| Crystal | Space group | Functional | Remark | Result |
|---|---|---|---|---|
| VNiSb | P4/nmm | r2SCAN | The state that began with all its spins parallel has moments of quite other sizes, and lies 131 meV per spin above this order in r2SCAN, which is far less than in the model. So its spins don't follow the model, and none of these values can be relied on | average on-site plus induced spin moment μ_s per V 1.7 μB |
| CuCrS2 | P3m1 | r2SCAN | - | average on-site plus induced spin moment μ_s per Cr 3 μB |
| Sr2CrTaO6 | Fm-3m | r²SCAN+U | - | average on-site plus induced spin moment μ_s per Cr 3 μB |
| Ta2VS6 | Cm | r2SCAN | - | average on-site plus induced spin moment μ_s per V 2.75 μB |
| Ti5VIr2 | P-4m2 | r2SCAN | - | average on-site plus induced spin moment μ_s per V 0.63 μB |
| Li5Ni3Mn2O10 | P-1 | r²SCAN+U | - | average on-site plus induced spin moment μ_s per Mn 3 μB |
| Na5CoO2Se | P4/mmm | r2SCAN | - | average on-site plus induced spin moment μ_s per Co 2 μB |
| CsBa2CoO4 | Cmcm | r²SCAN+U | - | average on-site plus induced spin moment μ_s per Co 4 μB |
| CoNiSi | Pnma | r2SCAN | - | average on-site plus induced spin moment μ_s per Co 0.64 μB |
| CsPbVI6 | P1 | r²SCAN+U+rVV10 | - | average on-site plus induced spin moment μ_s per V 2 μB |
| Ba2PrRuO6 | C2/m | r2SCAN | - | average on-site plus induced spin moment μ_s per Ru 2.91 μB |
| K2NaCrH6 | Fm-3m | r2SCAN | - | average on-site plus induced spin moment μ_s per Cr 3 μB |
| C4H16Mn2N2O14P2 | P21/c | r²SCAN+U+rVV10 | - | average on-site plus induced spin moment μ_s per Mn 5 μB |
| AcRhRuO6 | P312 | r2SCAN | - | average on-site plus induced spin moment μ_s per Rh 0.51 μB; average on-site plus induced spin moment μ_s per Ru 2.49 μB |
| NaTlMnBr6 | P312 | r²SCAN+U+rVV10 | - | average on-site plus induced spin moment μ_s per Mn 5 μB |
| NaEuHgSb | F-43m | r²SCAN+U | - | average on-site plus induced spin moment μ_s per Eu 6.98 μB |
| NiRh3Ga | Cmcm | r2SCAN | - | average on-site plus induced spin moment μ_s per Ni 1.06 μB |
| KGdHgS3 | Cmcm | r²SCAN+rVV10 | - | average on-site plus induced spin moment μ_s per Gd 7 μB |
| Cs2TcCl2F4 | C2/m | r²SCAN+rVV10 | - | average on-site plus induced spin moment μ_s per Tc 3 μB |
| Ba2MnTeSe2 | Pnma | r2SCAN | - | average on-site plus induced spin moment μ_s per Mn 4.92 μB |
| MgCoGeO4 | Imma | r²SCAN+U | - | average on-site plus induced spin moment μ_s per Co 3 μB |
| KGdBeF6 | P21/m | r2SCAN | - | average on-site plus induced spin moment μ_s per Gd 7 μB |
| gamma-MnS | P63mc | r2SCAN | - | average on-site plus induced spin moment μ_s per Mn 4.78 μB |
| CaAlOsO6 | P-31c | r2SCAN | - | average on-site plus induced spin moment μ_s per Os 0.99 μB |
| MnZrO3 | R-3 | r²SCAN+U | - | average on-site plus induced spin moment μ_s per Mn 5 μB |
| EuB6 | Pm-3m | r²SCAN+U | - | average on-site plus induced spin moment μ_s per Eu 6.99 μB |
| V2CrMn3 | P4/mmm | r2SCAN | - | average on-site plus induced spin moment μ_s per V 2.54 μB; average on-site plus induced spin moment μ_s per Cr 3.23 μB |
| Cs2CuBr4 | Pnma | r²SCAN+U+rVV10 | - | average on-site plus induced spin moment μ_s per Cu 1 μB |
| La6CoIn2Ga | R-3 | r2SCAN | - | average on-site plus induced spin moment μ_s per Co 1.33 μB |
| Y2Fe2Si2B | C2/m | r2SCAN | The state that began with all its spins parallel has lost its moments, and lies 29 meV per spin above this order in r2SCAN, which is far less than parallel spins do in the model. So its spins don't follow the model, and none of these values can be relied on | average on-site plus induced spin moment μ_s per Fe 0.81 μB |